r²SCAN+U gives Cr1 Hf1 O6 Sn1 [P-31c] an other spins edge below the valence band top of 0.51 eV and an other spins edge above the conduction band bottom of 1.98 eV. HSE06 predicts that N1 Pd1 Sr1 [P4_2/mmc] has a calculated band gap of 0.00 eV. HSE06 gives Ba4 Mg1 O12 Re2 [R3m] a calculated least direct gap of 3.56 eV, a calculated band gap with spin-orbit coupling of 3.36 eV and a calculated least direct gap with spin-orbit coupling of 3.49 eV. r²SCAN+rVV10 shifted to the HSE06 gap gives Ca1 Na2 Pu1 Se4 [P2/m] a refractive index at 589 nm (at 47° from c) of 2.43, a refractive index at 589 nm (along b) of 2.96 and a refractive index at 589 nm (at 28° from a) of 3.46.